DFT results

KNaSbF7 in P3 | r²SCAN+rVV10 | unit cell volume: 175.8 Å³ | number of atoms in the cell: 10
Th2Pd6Be in Fm-3m | DFT-r2SCAN | unit cell volume: 638.6 Å³ | number of atoms in the cell: 36 | volume per atom: 17.74 Å³
Mo2P2O in R-3m | DFT (LDA) | unit cell volume (hexagonal axes, 15 atoms): 260.0 Å³
Ba5Bi2OS in P4/mmm | DFT-HSE06 | unit cell volume: 335.6 Å³ | number of atoms in the cell: 9